r²SCAN gives MnMoP<sub>2</sub> (P-3m1, trigonal) (remark: another spin order may be lower) a total magnetic moment of 2.02 μB per formula unit. r²SCAN gives K<sub>3</sub>Cr<sub>2</sub>VSe<sub>6</sub> (C2/m, monoclinic) a total spin moment per formula unit of 8.00 μB. LAK predicts that FeCoPdNi (Pmmm, orthorhombic) (remark: another spin order may be lower) has a net magnetic moment of 5.91 μB/formula unit. r²SCAN predicts that Al<sub>5</sub>C<sub>3</sub>N (P6<sub>3</sub>/mmc, hexagonal) has a M<sub>tot</sub> of 0.00 μB per formula unit. r²SCAN predicts that Pd6SnSb (P4/mmm) has a net moment of 0.00 μB/formula unit. r²SCAN+rVV10 predicts that Tl<sub>4</sub>CeU<sub>3</sub>S<sub>12</sub> (Im-3m, cubic) has a magnetic moment of 0.00 μB/formula unit. r²SCAN predicts that Ba3Si4C6 (P6/mmm) has a net moment per formula unit of 0.00 μB. r²SCAN+rVV10 predicts that ScHCl<sub>2</sub> (P6<sub>3</sub>/mmc, hexagonal) has a total magnetic moment of 0.00 μB/formula unit. HSEsol predicts that gadolinium copper oxide (I4/mmm, tetragonal) (remark: in its own antiferromagnetic order) has a total spin moment of 0.00 μB per formula unit. rev-vdW-DF2 gives TiCo2Al2 (I4/mmm) (remark: another spin order may be lower) a magnetic moment of 2.54 μB/formula unit. r²SCAN gives CrCo3 (Pm-3m) (remark: doubtful: the cells may be in different spin or electronic states, so their differences needn't come from the stated change) a M<sub>tot</sub> of 4.65 μB per formula unit. r²SCAN+rVV10 predicts that Li<sub>2</sub>GeSe<sub>3</sub> (P2<sub>1</sub>/c, monoclinic) has a magnetic moment per formula unit of 0.00 μB. r²SCAN gives Mg<sub>2</sub>HgCdS<sub>4</sub> (I-42m, tetragonal) a total spin moment of 0.00 μB per formula unit. GGA-PBE predicts that lithium selenogallate (I-42d, tetragonal) has a magnetic moment per formula unit of 0.00 μB. r²SCAN+rVV10 gives ZnIBr (I2<sub>1</sub>2<sub>1</sub>2<sub>1</sub>, orthorhombic) a net moment of 0.00 μB/formula unit. GGA-PBEsol gives CoPt<sub>7</sub>Ge<sub>2</sub> (Cm, monoclinic) (remark: another spin order may be lower) a net magnetic moment of 2.03 μB per formula unit.